Computed values

[r²SCAN+U and HSE06] CrLiP₂O₇ in P2₁: maximum squared thickness-shear coupling factor = 1.3 %, maximum e31,f of a clamped film = 0.24 C m⁻², largest energy harvesting figure of merit e31,f²/ε = 1.1 GPa